Calculated properties

Task: estimate the r2SCAN meta-GGA result for Ag2AlPd2 in I4/mmm.
Answer: bare Drude plasma energy 6.76 eV, minimum principal-axis bare plasma energy ħω_p,min 6.34 eV, plasmonic quality factor −ε1/ε2 at 633 nm 0.91, solar absorptance αs (opaque) 26 %, daylight transmission at 10 nm thickness 40 % and hyperbolic bandwidth 0.00 eV

Task: estimate the r2SCAN meta-GGA result for NbCu3 in Pmmn.
Answer: bare Drude plasma energy 3.30 eV, minimum principal-axis bare plasma energy ħω_p,min 2.55 eV, lowest plasmon frequency 14.72 eV, solar absorptance αs (opaque) 44 %, daylight transmission at 10 nm thickness 21 % and hyperbolic bandwidth 0.00 eV

Task: estimate the r2SCAN meta-GGA result for Mg2PdSn in P63/mmc.
Answer: bare Drude plasma energy 4.74 eV, minimum principal-axis bare plasma energy ħω_p,min 2.81 eV, lowest plasmon frequency 13.28 eV, plasmonic quality factor −ε1/ε2 at 633 nm 0.07, solar absorptance αs (opaque) 41 % and daylight transmission at 10 nm thickness 20 %

Q: What does r2SCAN meta-GGA give for Ru2Sc3Zr in P4/mmm?
A: The bare Drude plasma energy is 4.51 eV, the minimum principal-axis bare plasma energy ħω_p,min is 3.21 eV, the lowest plasmon frequency is 12.49 eV, the plasmonic quality factor −ε1/ε2 at 633 nm is 0.03, the solar absorptance αs (opaque) is 42 % and the daylight transmission at 10 nm thickness is 28 %.

Q: What does r2SCAN meta-GGA give for Cu4La3O2Sb4 in I4/mmm?
A: The bare Drude plasma energy is 2.80 eV, the minimum principal-axis bare plasma energy ħω_p,min is 0.63 eV, the lowest plasmon frequency is 13.74 eV, the solar absorptance αs (opaque) is 54 %, the daylight transmission at 10 nm thickness is 31 % and the hyperbolic bandwidth is 0.20 eV.

Task: estimate the r2SCAN meta-GGA result for La2Pt4Ge3Bi in P-4m2.
Answer: bare Drude plasma energy 4.39 eV, minimum principal-axis bare plasma energy ħω_p,min 3.64 eV, lowest plasmon frequency 13.03 eV, plasmonic quality factor −ε1/ε2 at 633 nm 0.21, solar absorptance αs (opaque) 42 % and daylight transmission at 10 nm thickness 35 %

Q: What does r2SCAN meta-GGA give for GePt2SnSr in P4/nmm?
A: The bare Drude plasma energy is 4.80 eV, the minimum principal-axis bare plasma energy ħω_p,min is 3.30 eV, the lowest plasmon frequency is 13.42 eV, the plasmonic quality factor −ε1/ε2 at 633 nm is 0.55, the solar absorptance αs (opaque) is 37 % and the daylight transmission at 10 nm thickness is 33 %.

Task: estimate the r2SCAN meta-GGA result for Sc2Ir2GaAl3 in Cm.
Answer: bare Drude plasma energy 4.31 eV, minimum principal-axis bare plasma energy ħω_p,min 3.93 eV, lowest plasmon frequency 17.58 eV, plasmonic quality factor −ε1/ε2 at 633 nm 0.15, solar absorptance αs (opaque) 42 % and daylight transmission at 10 nm thickness 29 %

Q: What does r2SCAN meta-GGA give for Ag3As4Ba2Mg in P-4m2?
A: The bare Drude plasma energy is 3.85 eV, the minimum principal-axis bare plasma energy ħω_p,min is 0.49 eV, the lowest plasmon frequency is 11.87 eV, the solar absorptance αs (opaque) is 57 %, the daylight transmission at 10 nm thickness is 40 % and the hyperbolic bandwidth is 1.00 eV.

Q: What does r2SCAN meta-GGA give for Ag2Al2Sr in I4/mmm?
A: The bare Drude plasma energy is 5.70 eV, the minimum principal-axis bare plasma energy ħω_p,min is 5.36 eV, the lowest plasmon frequency is 9.51 eV, the plasmonic quality factor −ε1/ε2 at 633 nm is 0.93, the solar absorptance αs (opaque) is 28 % and the daylight transmission at 10 nm thickness is 37 %.

Task: estimate the r2SCAN meta-GGA result for YCoRh2B in P4/mmm.
Answer: bare Drude plasma energy 2.96 eV, minimum principal-axis bare plasma energy ħω_p,min 2.71 eV, lowest plasmon frequency 14.10 eV, solar absorptance αs (opaque) 47 %, daylight transmission at 10 nm thickness 15 % and hyperbolic bandwidth 0.00 eV

Q: What does r2SCAN meta-GGA give for MgPd8Sn2 in Immm?
A: The bare Drude plasma energy is 4.97 eV, the minimum principal-axis bare plasma energy ħω_p,min is 4.49 eV, the plasmonic quality factor −ε1/ε2 at 633 nm is 0.35, the solar absorptance αs (opaque) is 36 %, the daylight transmission at 10 nm thickness is 25 % and the hyperbolic bandwidth is 0.00 eV.

Task: estimate the r2SCAN meta-GGA result for AuCu3Pd2 in P4/mmm.
Answer: bare Drude plasma energy 5.89 eV, minimum principal-axis bare plasma energy ħω_p,min 5.83 eV, plasmonic quality factor −ε1/ε2 at 633 nm 0.63, solar absorptance αs (opaque) 32 %, daylight transmission at 10 nm thickness 29 % and hyperbolic bandwidth 0.00 eV

Q: What does r2SCAN meta-GGA give for BaIn6Sr5 in Cmmm?
A: The bare Drude plasma energy is 4.63 eV, the minimum principal-axis bare plasma energy ħω_p,min is 3.76 eV, the lowest plasmon frequency is 9.87 eV, the plasmonic quality factor −ε1/ε2 at 633 nm is 0.56, the solar absorptance αs (opaque) is 35 % and the daylight transmission at 10 nm thickness is 33 %.

Task: estimate the r2SCAN meta-GGA result for Au2Ca3Ga7 in R-3m.
Answer: bare Drude plasma energy 5.41 eV, minimum principal-axis bare plasma energy ħω_p,min 4.41 eV, lowest plasmon frequency 12.75 eV, plasmonic quality factor −ε1/ε2 at 633 nm 0.58, solar absorptance αs (opaque) 30 % and daylight transmission at 10 nm thickness 22 %

Q: What does r2SCAN meta-GGA give for Ag4TiZn5 in P4/mmm?
A: The bare Drude plasma energy is 6.39 eV, the minimum principal-axis bare plasma energy ħω_p,min is 5.73 eV, the lowest plasmon frequency is 11.30 eV, the plasmonic quality factor −ε1/ε2 at 633 nm is 0.53, the solar absorptance αs (opaque) is 27 % and the daylight transmission at 10 nm thickness is 24 %.